[r2SCAN, of the electrons alone, at long wavelengths] cubic perovskite NaTaO3: refractive index = 2.157, birefringence = 0.000
[r2SCAN, of the electrons alone, at long wavelengths] Na2TeO4 [Pbam]: refractive index = 1.744, birefringence = 0.259
[r2SCAN, of the electrons alone, at long wavelengths] CaHF [F-43m]: refractive index = 1.646, birefringence = 0.000
[r2SCAN, of the electrons alone] Be2Al2S5 [C2]: refractive index = 2.183, birefringence = 0.010
[r2SCAN, of the electrons alone, at long wavelengths] LiBiS2 [Pnma]: refractive index = 2.592, birefringence = 0.568
[r2SCAN, of the electrons alone, at long wavelengths] Ca2Nb2O7 [Cc]: refractive index = 2.214, birefringence = 0.015 [observed: Ca2Nb2O7 (P21): refractive index = 2.17 (single crystal, greatest principal value)]
[r2SCAN, of the electrons alone] LiBeSb [P6_3mc]: refractive index = 3.423, birefringence = 0.126
[r2SCAN, of the electrons alone, at long wavelengths] Ca3(PO4)2 [R-3]: refractive index = 1.741, birefringence = 0.020 [observed: Ca3(PO4)2 (α, P21/c): size of the birefringence = 0.003; Ca3(PO4)2 (β (whitlockite), R3c): refractive index = 1.629 (at 589 nm)]
[r2SCAN, of the electrons alone, at long wavelengths] PdZr3S6 [P31m]: refractive index = 3.264, birefringence = 0.541
[r2SCAN, of the electrons alone, at long wavelengths] WMo4As2Se8 [Imm2]: refractive index = 3.494, birefringence = 1.443
[r2SCAN, of the electrons alone, at long wavelengths] antifluorite Be2C: refractive index = 2.562, birefringence = 0.000 [observed: refractive index = 2.635]
[r2SCAN, of the electrons alone, at long wavelengths] SbI3 [C2/m]: refractive index = 2.397, birefringence = 0.606 [observed: SbI3 (R-3): refractive index = 2.78 (at 589 nm, 298 K), size of the birefringence = 0.46 (single crystal, at 700 nm, 295 K, uniaxial negative)]